Computed values

We ran r²SCAN on orthorhombic WPt2(031) [Immm] and found that its work function φ is 5.26 eV.

We ran HSE on tetragonal AlSi2P [I-42d] and found that its computed direct band gap is 1.19 eV, its density is 2.30 g/cm3 and its decomposition energy (negative if stable) is 360 meV atom⁻¹.

When the (40-1) surface of NbW2Mo8 [C2/m] is calculated with r²SCAN, the surface energy σ is 3.32 J/m^2.

We ran r²SCAN on hexagonal Y3Mg3PtCuAg [P-6] and found that its Y 4d contribution to N(EF) in states per eV per Y atom is 1.30, its Pt 5d contribution to N(EF) in states per eV per Pt atom is 0.14, its Cu 3d contribution to N(EF) in states per eV per Cu atom is 0.088 and its Ag 4d contribution to N(EF) in states per eV per Ag atom is 0.047.

We ran r²SCAN on monoclinic Ag2Au5(11-3) [C2/c] and found that its surface energy σ is 0.97 J/m^2.

When B incorporated on the Ge sublattice in hexagonal Ca3Ge4 [P63/m] (2d (2/3, 1/3, z) with z = 0.25) is calculated with HSE, the (0/-) CTL above the VBM is 0.02 eV and the (0/-) CTL below the CBM is 0.68 eV.

When cubic MgSc6S8 [Fm-3m] is calculated with r²SCAN, the ε2 at 3 eV excluding the intraband (Drude) term is 0.19 and the ε2 at 5 eV excluding the intraband (Drude) term is 7.3.

When trigonal Sr3RuFe2Se9 [P-3m1] is calculated with GGA-PBEsol (remark: doubtful), the total magnetic moment per atom is 0.33 Bohr magnetons per atom.

When rhombohedral W3N2 [R-3m] is calculated with vdW-DF-cx, the total magnetic moment per atom is 0.00 Bohr magnetons per atom.

When K2PtC2 [P-3m1] is calculated with r²SCAN, the ωLO,max is 558 cm^-1.

We ran r²SCAN on NiAs-type FeN and found that its bare conduction-electron plasma energy Ep is 2.51 eV, its smallest eigenvalue of the unscreened plasma frequency tensor is 2.39 eV, its lowest plasmon energy ħω_pl is 10.54 eV, its localized surface plasmon resonance quality factor −ε1/ε2 at 633 nm is 0.24, its solar absorptance of an opaque sample is 40 % and its fraction of daylight transmitted by a 10-nm-thick film is 24 %.

When orthorhombic Sr5LaMg6 [Immm] is calculated with r²SCAN, the ⟨q_Bader⟩(Sr) is 1.14 e, the ⟨q_Bader⟩(La) is 0.60 e and the ⟨q_Bader⟩(Mg) is -1.05 e.

When monoclinic Sr2Pt6SnSi [C2/m] is calculated with r²SCAN, the EFG tensor eigenvalue Vzz for Sr is 2.02 ×10²¹ V/m², the Sr-site field-gradient asymmetry parameter is 0.62, the unsigned quadrupole coupling constant (QCC) of Sr is 14.9 MHz, the position of the highest-frequency peak in the strontium NQR spectrum is 2.40 MHz, the EFG tensor eigenvalue Vzz for Sn is -19.1 ×10²¹ V/m² and the Sn-site field-gradient asymmetry parameter is 0.13.

When monoclinic BaMg3(P2O7)2 [P21/c] is calculated with r²SCAN, the number of electrons in occupied 5p states per Ba atom is 5.9, the band center ε_5p − E_VBM of occupied Ba states is -9.88 eV, the number of electrons in occupied 3p states per P atom is 1.1, the band center ε_3p − E_VBM of occupied P states is -5.11 eV, the number of electrons in occupied 2p states per O atom is 5.1 and the band center ε_2p − E_VBM of occupied O states is -2.71 eV.

We ran r²SCAN on rhombohedral RbSrCaO6I [R3] and found that its electron effective mass is 0.59 m0.

When triclinic Cu2FeAsO6 [P1] is calculated with r²SCAN+U, the elastic constant C44 is 50.8 GPa, the elastic constant C55 is 67.8 GPa, the elastic constant C66 is 65.1 GPa, the elastic constant C14 is 24.6 GPa, the elastic constant C15 is 10.3 GPa and the elastic constant C16 is -4.7 GPa.

We ran r²SCAN on chalcopyrite MgSiAs2(101) (terminated by half a layer of As, with Mg beneath) and found that its average surface energy of the two slab faces is 0.90 J/m^2, its E_CBM − ESS (lowest unoccupied surface state) is 0.45 eV and its mean tensile surface stress averaged over in-plane directions is 2.3 N/m.

We ran r²SCAN with the coupling to phonons on CaY2Se3 [P-3m1] and found that its Sommerfeld constant from r2SCAN with any spin-orbit coupling correction included is 7.23 mJ/(mol K²).

We ran HSE on hexagonal Tl3Ga9O2S13 [P-6] and found that its computed direct band gap is 3.02 eV, its computed fundamental gap including spin–orbit effects is 2.82 eV and its computed direct band gap with SOC is 2.82 eV.

We ran HSE06, with r²SCAN's spin-orbit correction on LuScN2 [R-3m] and found that its computed energy gap of the photodiode's absorbing layer is 0.81 eV.

We ran r²SCAN+U on Cs7Co4F15 [P21/c] and found that its DOS effective mass md* of the conduction band is 26 m0, its effective conduction band density of states (300 K) is 3.2e+21 per cm³, its splitting between the lowest CB and the next like-spin CB is 0.00 eV, its mh* (DOS) is 26 m0, its hole effective density of states (Nv) at 300 K is 3.4e+21 per cm³ and its spacing between the uppermost valence band and the next one of like spin is 0.00 eV.

We ran r²SCAN+U on cubic Ra2NiWO6 [Fm-3m] and found that its mean Ni spin moment together with the spin it induces in its surroundings is 2 μ_B.

We ran r²SCAN on Cl_i diffusion in rhombohedral LiTaO3 (q = +1) (remark: this method missed its lab check) and found that its energy barrier for migration in three dimensions is 0.92 eV.

We ran r²SCAN on monoclinic NaEuO2 [C2/c] and found that its V/N is 14.4 A^3/atom.